DFT results

FeIrAl2 (Fm-3m)
functional: r2SCAN
g(E_F): 0.57 per eV per atom

tetragonal In1 Mg2 Rh4 Sn1 (P4/mmm, #123)
functional: r2SCAN
g(E_F): 0.19 per eV per atom

tetragonal Mo1 Pt9 Sc2 (P4/mmm, #123)
functional: r2SCAN
g(E_F): 0.40 per eV per atom

monoclinic Ir2 La3 O1 (C2/c, #15)
functional: r2SCAN
g(E_F): 0.43 per eV per atom

tetragonal Cu1 Ge2 Se4 (P-42m, #111)
functional: r²SCAN+rVV10
g(E_F): 0.34 per eV per atom

FeRh3Sb8 (P2/m)
functional: r2SCAN
g(E_F): 0.23 per eV per atom

orthorhombic Cu2 Pd1 Se4 (Imma, #74)
functional: r2SCAN
g(E_F): 0.59 per eV per atom

TiMn2Fe (F-43m)
functional: r2SCAN
g(E_F): 0.14 per eV per atom

rhombohedral Ni4 Ti3 Zn1 (R-3m, #166)
functional: r2SCAN
g(E_F): 0.81 per eV per atom

trigonal In1 Pd2 Se3 (P-3m1, #164)
functional: r2SCAN
g(E_F): 0.39 per eV per atom

monoclinic Co3 Lu2 Si5 (C2/c, #15)
functional: r2SCAN
g(E_F): 0.30 per eV per atom

monoclinic In1 Se8 Ti5 (C2/m, #12)
functional: r2SCAN
g(E_F): 0.36 per eV per atom